monoclinic In$_{2}$Ba$_{2}$O$_{5}$(001) [C2/c, No. 15] (half a plane of BaO$_{2}$ termination above In, from the bulk band edges) was studied in r²SCAN, where its surface ionization energy equals 5.22 eV.